Computed values

- BaHfN2 (space group P4/nmm), Nb on Hf's site: hybrid DFT (HSE06) donor level (+1/0) above Ev 2.08 eV, donor level (+1/0) below Ec 0.21 eV
- alpha-BeI2, Fe-on-Be substitution (Fe_Be): r2SCAN+rVV10 with HSE06 band edges donor level (+1/0) above Ev 0.88 eV, donor level (+1/0) below Ec 3.90 eV, acceptor level (0/-1) above Ev 3.31 eV, acceptor level (0/-1) below Ec 1.47 eV